Compound & Symmetry & Method & Result & expt. \\
\hline
Sr2Fe2O5 & I4/mmm & r²SCAN+rVV10 & largest atom-resolved magnetic moment 3.62 μ_B; magnetic polarization J 0.98 T & Sr2Fe2O5 (Pnma): ordered moment = 4.5 μB (for Fe, 77 K) \\
Ti2NbGa & F-43m & PBE & largest atom-resolved magnetic moment 0.87 μ_B; magnetic polarization J 0.29 T; Fermi-level spin polarization magnitude 18 %; energy gain of the FM state over the most stable alternative spin configuration 30 meV per magnetic atom & - \\
RbCo2F6 & P2_1/m & r²SCAN+U & largest atom-resolved magnetic moment 3.06 μ_B; magnetic polarization J 0.09 T; energy gain of the FM state over the most stable alternative spin configuration -91.5 meV per magnetic atom & - \\
pyrite-type PdF2 & - & HSE06 & largest atom-resolved magnetic moment 1.46 μ_B; magnetic polarization J 0.00 T; energy gain of the FM state over the most stable alternative spin configuration -49 meV per magnetic atom & - \\